Formula & Symmetry & System & Theory & Remark & Result \\
\hline
RePt4 & I4/m & - & DFT (r2SCAN) & - & density 21.40 g/cm^3; decomposition energy (negative if stable) 5 meV per atom; energy of cohesion 6.11 eV/atom; total density of states (TDOS) at E$_{F}$ 0.60 per eV per atom \\
Bi2O2Se & I4/mmm & - & DFT (r2SCAN) & - & frequency of the lowest Γ-point optical mode (negative values denote imaginary frequencies) 17.76 cm-1 \\
Sr$_{2}$LaPd$_{2}$ & P4/mbm & - & DFT (r2SCAN) & - & unscreened Drude plasma energy 2.54 eV; minimum unscreened plasma energy over polarizations 2.26 eV; lowest bulk plasmon energy 7.42 eV; −Re(ε)/Im(ε) at a wavelength of 633 nm 0.12; fraction of incident sunlight absorbed by an opaque specimen 46 %; visible transmittance T$_{vis}$ at a film thickness of 10 nm 34 % \\
BaPt(0001) slab & P6$_{3}$/mmc & terminated by a half layer of Pt over Ba & DFT (r2SCAN) & - & perpendicular relaxation of the outermost platinum atoms away from the slab's central plane -0.30 Å \\
CsCuRhBr$_{6}$ & C2 & - & r²SCAN+rVV10 & - & E$_{f}$ -0.79 eV/atom \\
amorphous silicon boron oxynitride (B/(Si+B) = 0.46, N/(N+O) = 0.39) & - & - & r²SCAN with HSE06's shift & a learned potential made the glass & computed optical gap E$_{opt}$ from Tauc extrapolation 5.135 eV; n at 633 nm 1.656 \\
HfTi$_{2}$C & Cmmm & - & AM05 & - & mean atomic volume 15.2 Å³/atom \\
lacunar spinel GaTa$_{4}$Se$_{8}$ & - & - & DFT (r2SCAN) & - & L* (CIELAB colour) 65; CIELAB red-green coordinate a* 3; CIE b* 2; C* 3 \\
gallium monoarsenide (GaAs) & - & migration of the silver interstitial, +1 charge state & hybrid DFT (HSE06) & - & migration energy (E$_{m}$) for three-dimensional transport 0.33 eV \\
CaCu$_{3}$Ir$_{4}$O$_{12}$ & Im$\bar{3}$ & - & DFT (r2SCAN) & - & mean atomic volume 10.4 Å³/atom \\
RbTl2BrF2 & P21/m & - & r²SCAN+rVV10 & - & convex hull distance ΔE$_{hull}$ 18 meV per atom; energy of cohesion 3.37 eV/atom; density 6.34 g/cm^3; ΔH$_{f}$ (incl. SOC) -1.850 eV/atom \\
Sc$_{3}$TiN$_{4}$ & Cmmm & - & DFT (r2SCAN) & - & shear modulus μ 183 GPa; tensile modulus 436 GPa \\
CrNiPdPt & I$\bar{4}$m2 & - & DFT (r2SCAN) & - & per-atom electron population of the occupied Pt(5d) states 9.0; centre of gravity of the occupied Pt 5d states with respect to the Fermi energy -3.72 eV \\
MnRh$_{4}$Ir & Cmmm & - & DFT (r2SCAN) & - & d$_{NN}$(Mn–Rh) 2.68 Å; d$_{NN}$(Rh–Ir) 2.68 Å; shortest Rh–Rh distance 2.68 Å \\
beta-gallium sesquioxide & C2/m & carbon-lithium pair ($\mathrm{C_{O}}$–$\mathrm{Li_{i}}$) & hybrid DFT (HSE06) & C_O–Li_i(+5) may not be converged; the host may rearrange around C_O–Li_i(+5); C_O(+5) may not be converged & binding energy of the complex for Fermi level at the host's own trapped hole's level (positive if bound) -1.88 eV \\
LaYMg$_{2}$Ag$_{4}$ & R$\bar{3}$m & - & DFT (r2SCAN) & - & electric field gradient (EFG) V$_{zz}$ at lanthanum nuclei -3.51 ×10²¹ V/m²; lanthanum electric field gradient (EFG) asymmetry parameter 0.00; size of the La NMR quadrupolar coupling C$_{Q}$ 17.5 MHz; highest ν$_{NQR}$(La) 3.74 MHz; electric field gradient (EFG) V$_{zz}$ at yttrium nuclei -1.98 ×10²¹ V/m²; yttrium electric field gradient (EFG) asymmetry parameter 0.00 \\